Q: What does PET-OMAD-S (machine-learned potential) give for rhombohedral B₅AsSb₄ (space group #160)?
A: The unit cell volume (hexagonal axes) is 509.2 Å³, the number of atoms in the cell is 30 and the volume per atom is 16.97 Å³.

Q: What does PBEsol give for Ag4TiTe4 (space group I-42m)?
A: The unit cell volume is 500.8 Å³ and the number of formula units Z is 2.

Task: estimate the PBE result for tetragonal EuGa₂ (space group #141).
Answer: unit cell volume 284.4 Å³, number of atoms in the cell 12 and volume per atom 23.70 Å³

Task: estimate the r²SCAN result for trigonal LiAsTeO₆ (space group #163).
Answer: unit cell volume 200.7 Å³ and number of formula units Z 2

Q: What does PBE give for orthorhombic MgSn₂CdS₄ (space group #65)?
A: The unit cell volume is 356.0 Å³ and the number of formula units Z is 2.

Q: What does PET-OMat-S (machine-learned potential) give for NiCuIn2Bi4 (space group P3m1)?
A: The unit cell volume (Z = 1) is 212.7 Å³.

Q: What does r²SCAN give for cubic LiNiGe (space group #216)?
A: The unit cell volume (12 atoms) is 170.9 Å³ and the volume per atom is 14.24 Å³.

Q: What does r²SCAN give for CsZnP (space group P63/mmc)?
A: The unit cell volume is 169.8 Å³, the number of atoms in the cell is 6 and the volume per atom is 28.30 Å³.

Q: What does r2SCAN+D4 give for tetragonal Cu₂IBr (space group #129)?
A: The unit cell volume is 192.4 Å³ and the number of formula units Z is 2.

Task: estimate the r²SCAN result for rhombohedral MgCd₂ZnO₄ (space group #160).
Answer: unit cell volume (hexagonal axes) 334.5 Å³ and number of formula units Z 3

Task: estimate the vdW-DF3-opt2 result for laitakarite (Bi₄Se₃) (space group #166).
Answer: unit cell volume (hexagonal axes) 639.6 Å³ and number of atoms in the cell 21

Task: estimate the rSCAN result for rhombohedral YSc₂ (space group #166).
Answer: unit cell volume (hexagonal axes, Z = 3) 245.7 Å³

Task: estimate the PBEsol result for monoclinic Ti₂HgI₂Br₂ (space group #12).
Answer: unit cell volume (14 atoms) 404.1 Å³ and volume per atom 28.86 Å³

Task: estimate the PBEsol result for monoclinic AlGa₃O₆ (space group #6).
Answer: unit cell volume 100.4 Å³ and number of formula units Z 1

Q: What does vdW-DF-cx give for cubic NbIr₃ (space group #221)?
A: The unit cell volume (4 atoms) is 58.92 Å³.

Q: What does MACE-MPA-0 (machine-learned potential) give for trigonal Hg₃SeTe₂ (space group #164)?
A: The unit cell volume (Z = 1) is 167.2 Å³.